r2SCAN predicts that a (100)-oriented Mg₃PdO₈B₂ surface (C2/m) (terminated by O over Mg, O and B) has a theoretical surface gap of 1.93 eV. r2SCAN+rVV10 predicts that a (116)-oriented Bi₃O₂S₃ surface (I4/mmm) (terminated by Bi₂S over Bi) has a theoretical surface gap of 0.38 eV. r2SCAN gives a (11-20)-oriented IrMg₃O₆ surface (R-3) (terminated by half a plane of Mg over O) a theoretical surface gap of 0.46 eV. r2SCAN gives a (001)-oriented NbNdNaKO₅ surface (P4/nmm) (terminated by half a plane of K over O) (remark: 4f levels left out) a theoretical surface gap of 3.51 eV. r2SCAN predicts that a (101)-oriented scheelite-type VYO₄ surface (terminated by Y over O) has a theoretical surface gap of 3.18 eV. r2SCAN predicts that a (001)-oriented Ca₄PNSe surface (Cmcm) (terminated by half a plane of Ca over Ca₂PNSe) has a theoretical surface gap of 1.00 eV. r2SCAN gives a (0001)-oriented α-Al₂O₃ surface (R-3c) (terminated by Al over 3 O) a theoretical surface gap of 5.54 eV. r2SCAN predicts that a (001)-oriented Cu₂SrSiS₄ surface (I-42m) (terminated by half a plane of Cu over 2 S) has a theoretical surface gap of 1.72 eV. r2SCAN gives a (10-2)-oriented GaNa₃S₃ surface (P2₁/c) (terminated by Na over Na and 2 S) a theoretical surface gap of 3.31 eV. r2SCAN gives a (001)-oriented Bi₂TmO₄Cl surface (P4/mmm) (terminated by half a plane of Cl over Bi) (remark: 4f levels left out) a theoretical surface gap of 1.94 eV. r2SCAN gives a (010)-oriented AuAgF₅ surface (P-1) (terminated by half a plane of Au over F) a theoretical surface gap of 0.70 eV. r2SCAN predicts that a (10-11)-oriented Ga₂CaAs₂ surface (P6₃/mmc) (terminated by half a plane of CaGa₂ over Ga) has a theoretical surface gap of 0.00 eV. r2SCAN+rVV10 gives a (01-11)-oriented β-CuI surface (P-3m1) (terminated by Cu over I) a theoretical surface gap of 1.63 eV. r2SCAN+rVV10 predicts that a (01-1)-oriented C₂₀H₃₂CdN₄O₆S₂ surface (P-1) (terminated by H (out of C₂O₂NH₂) over H, 2 H (out of NH₂), C₂H (out of C₃H₃), CH₂ (out of C₃H₃), N (out of NH₂), 3 H, H, H, C₂O₂NH (out of C₂O₂NH₂) and C₂OH₂) has a theoretical surface gap of 3.08 eV. r2SCAN gives a (110)-oriented M-fergusonite NbTbO₄ surface (terminated by TbO over O) (remark: 4f levels left out) a theoretical surface gap of 4.16 eV. r2SCAN+rVV10 predicts that a (001)-oriented CuCsS₄ surface (P2₁2₁2₁) (terminated by Cs over S) has a theoretical surface gap of 1.97 eV. r2SCAN+rVV10 predicts that the (100) surface of Bi3O2Se3 (I4/mmm) (ending in Bi3O2Se3 over Bi3O2Se3) has a theoretical surface gap of 0.00 eV. r2SCAN+U gives the (100) surface of Ba2NdMoO6 (P-1) (ending in half a plane of Nd over O) (remark: The ionisation energy lies outside the usual range, so it may be wrong; 4f levels left out) a theoretical surface gap of 0.50 eV. r2SCAN gives a (101)-oriented α-TeO₂ surface (terminated by Te over O) a theoretical surface gap of 3.09 eV. r2SCAN+U gives a (210)-oriented betaI-CoLi₂SiO₄ surface (terminated by 2 Li over 2 O) a theoretical surface gap of 2.36 eV. r2SCAN+rVV10 predicts that a (0001)-oriented DyNaSe₂ surface (R-3m) (terminated by half a plane of Na over Se) (remark: 4f levels left out) has a theoretical surface gap of 2.17 eV. r2SCAN+rVV10 predicts that a (0001)-oriented Bi₂SrSe₄ surface (R-3m) (terminated by Se over Bi) has a theoretical surface gap of 0.95 eV. r2SCAN+U predicts that a (111)-oriented WScO₄ surface (Cmmm) (terminated by 2 O over ScW) has a theoretical surface gap of 1.64 eV.